Computed values

According to WC, CsCl-type LaIn (space group Pm-3m) has a unit-cell volume of 59.56 Å³, a number of formula units Z of 1 and a volume per atom of 29.78 Å³.